DFT results

## SbSe (space group P$\bar{3}$m1, no. 164)
r²SCAN+D4 results
cell volume (12 atoms): 339.1 Å³

## scheelite-type CaMoO4 (space group I41/a)
PET-MAD-S 1.6 (machine-learned potential) results
cell volume (Z = 4): 311.6 Å³
volume per atom: 12.98 Å³

## GeO$_{8}$SiZn$_{4}$ (space group C2/m, no. 12)
HSE06 results
cell volume (28 atoms): 284.9 Å³

## P$_{2}$Pd$_{2}$Sr (space group I4/mmm, no. 139)
LDA results
cell volume: 167.9 Å³
number of atoms in the cell: 10